Calculated properties

PBE gives CrPd7C (space group I4mm) a magnetization M of 0.43 μ_B/atom.